According to r2SCAN meta-GGA, TlPd3O4 (Fm-3m) has a magnetic moment of 0.00 μB per formula unit.
According to r2SCAN+rVV10, Pb4Te3Se (R3m, #160) has a total magnetic moment per formula unit of 0.00 μB.
According to r2SCAN+rVV10, β-K2Te2 has a total magnetic moment of 0.00 μB/formula unit.
At the r2SCAN meta-GGA level, BaSrAl4O8 (P21, #4) shows a total spin moment of 0.00 μB per formula unit.
At the r2SCAN meta-GGA level, SrMgSn (F-43m) shows a total magnetic moment of 0.00 μB per formula unit.
At the HSE06 hybrid DFT level, AgGa5S8 (P-42m, #111) shows a magnetic moment of 0.00 μB per formula unit.
According to PW91, VPF (Cmmm) (remark: not the ground state) has a net moment of 1.24 μB/formula unit.
According to r2SCAN meta-GGA, Fe4Ni2Pt (P4/mmm) has a total spin moment of 0.00 μB per formula unit.
According to HSE06 hybrid DFT, GdLuGaAlO6 (P21, #4) (remark: the magnetic order is undecided) has a magnetic moment of 0.00 μB/formula unit.
At the r2SCAN meta-GGA level, Zr5Pt3Cu (P63/mcm, #193) (remark: the magnetic order is undecided) shows a M_tot per f.u. of 0.00 μB.
According to r2SCAN-L, PuSn2 (P6/mmm, #191) (remark: another spin order may be lower) has a magnetic moment of 5.78 μB per formula unit.
According to DFT (PBE), Cs2Au2Se3 (C2/c, #15) has a total magnetic moment of 0.00 μB per formula unit.
At the r2SCAN meta-GGA level, TmRhZn (Pnma, #62) (remark: 4f moments left out) shows a magnetic moment of 0.00 μB/formula unit.
According to r2SCAN meta-GGA, LaFe4Co8 (I4/mmm) has a total spin moment per formula unit of 24.66 μB.
According to BEEF-vdW, GdPd3 (Pm-3m, #221) (remark: in its own antiferromagnetic order) has a magnetic moment per formula unit of 0.00 μB.
According to vdW-DF-C09, Ba2PoMnO6 (Fm-3m, #225) (remark: not the ground state) has a magnetic moment of 3.0 μB per formula unit.